DFT results

formula	symmetry	system	theory	remark	result
MgRuF6	R-3	-	r²SCAN shifted to the HSE06 gap	-	theoretical offset of the absorption onset above the band gap 0.03 eV; photon energy at which the direct absorption coefficient reaches 10 μm⁻¹ 2.63 eV; α at 589 nm (direct transitions only) 0.00 per μm; limiting efficiency of a 0.5-micrometre-thick solar cell based on the direct absorption spectrum 3.5 %
Zn(dca)2 (ZnC4N6)	Pnma	-	r²SCAN+rVV10	-	ρ_calc 1.99 g/cc
Ba2Cu6As3	P-62m	-	r²SCAN	-	Im ε_inter at ħω = 3 eV 7.8; Im ε_inter at ħω = 5 eV 5.6
GdSc2Se4	P2/m	-	HSE	-	theoretical energy gap 0.00 eV
Ba2NH	R-3m	Si on N's site	r²SCAN with HSE06 band edges	-	emission linewidth at 300 K for hole capture by the -1 charge state 0.39 eV
RbAgNpBr6	P-31c	-	r²SCAN+U	-	E_hull 15 meV atom⁻¹; ρ_calc 4.30 g/cc
anatase titania	-	Fe interstitial, Δμ at the growth limit of lowest defect ΔHf	r²SCAN with HSE06 band edges	further charges may be stable	formation energy at the VBM for charge state +4 -9.40 eV; formation energy at the VBM for charge state +3 -7.70 eV; formation energy at the VBM for charge state +2 -5.15 eV; formation energy at the VBM for charge state +1 -2.04 eV
Ta2O4.667Se0.333	C2/c	random alloy	HSE	The cell didn't keep the structure that is given, since its atoms moved up to 0.9 Å from their sites, so its values are those of a distorted form	theoretical Eg^SOC 1.94 eV
Ti3Fe6InGa2	Immm	-	PET-OMat-S (machine-learned potential)	-	ΔEf -0.24 eV per atom
Si6C5Ge	Pm	P substitutional on C (site 5 of 5), dopant: P, 5%	LDA	-	density of electronic states g(E) within roughly 0.4 eV on either side of the Fermi level 0.108 states/eV per atom
Mo3MnB4	Pm	(012) surface	r²SCAN	-	specific surface energy 2.67 J/m²
HfPt2B2	I4/mmm	-	r²SCAN	-	cell volume per atom 12.5 Å3/atom
Cu3Al(001) (Pmmn) on a TaP(001) (I4_1md) substrate	-	-	r²SCAN+rVV10	-	smallest cross-interface atomic separation 2.49 Å; ΔΦ (Cu3Al relative to TaP) 0.403 eV
CsCuGeSe3	P4212	-	HSE	-	theoretical minimum direct band gap 2.21 eV; ρ_calc 4.18 g/cc; energy relative to the most stable decomposition products 23 meV atom⁻¹
Sc2MgAu3	P-3m1	-	r²SCAN	-	DOS at EF with SOC 0.48 per eV per atom
Ra3ZnO4	R-3c	-	r²SCAN	-	κL along a at 300 K (BTE, r2SCAN) 1.55 W m-1 K-1; κ_lat,b (300 K, BTE, r2SCAN) 1.55 W m-1 K-1; r2SCAN BTE lattice thermal conductivity along c at 300 K 1.53 W m-1 K-1; phonon MFP at 50% of cumulative κL at 300 K from the Boltzmann transport equation with r2SCAN 12.4 nm; r2SCAN-BTE orientationally averaged lattice thermal conductivity at 300 K in the isotopically pure limit 1.54 W m-1 K-1; four-phonon contribution to the total scattering rate of heat-carrying phonons at 300 K (BTE, r2SCAN) 11.4 %
MnCr2Se4	P-1	-1% biaxial strain in the (001) plane	GGA-PBEsol	-	highest Γ-point phonon frequency of the simulation cell 283.9 cm⁻¹; maximum site-projected spin moment 3.874 Bohr magnetons; strain energy per atom 1.222 meV atom⁻¹; direction-averaged in-plane stress σip (positive for tension) -1.056 GPa
CaZn2As2	P-3m1	-	r²SCAN	-	εs 18.9
HfZr3O8	P-1	-	the RPA on formation and cohesion (on r²SCAN's orbitals)	-	cohesive energy in the random-phase approximation 7.36 eV per atom
WNi3Pt12	P4/mmm	-	r²SCAN	-	mean atoms-in-molecules (AIM) charge on W 1.46 e; mean atoms-in-molecules (AIM) charge on Ni 0.53 e; mean atoms-in-molecules (AIM) charge on Pt -0.25 e
Mg3Zn2O5	C2/m	+1.5% biaxial strain in the (010) plane	HSE	-	distance from Mg to its farthest first-shell neighbor 2.148 Å; out-of-plane strain ε⊥ for the (010) orientation -0.810 %
T-yttrium orthotantalate	-	Ti substitutional on Ta, Δμ at the growth limit of lowest defect ΔHf	r²SCAN with HSE06 band edges	further charges may be stable	defect formation energy at mid-gap -0.32 eV
MoFeIr2	I-4m2	-	PET-OMat-S (machine-learned potential)	-	lowest zone-center optical phonon frequency (negative if imaginary) 116.9 cm⁻¹
CaAuSi	Imm2	(101) surface plane, Ca-terminated, with 2 Au beneath	r²SCAN	-	workfunction 2.45 eV